First-principles data

At the r²SCAN level, tetragonal barium strontium rhodium nitride (BaSrRh2N2) in P-4m2 shows an energy above hull of 15 meV/atom, a cohesive energy of 4.67 eV/atom, a states at Fermi level of 0.36 per eV per atom, an unenhanced Sommerfeld coefficient of 5.04 mJ/(mol K²) and a density of 6.52 g/cm³.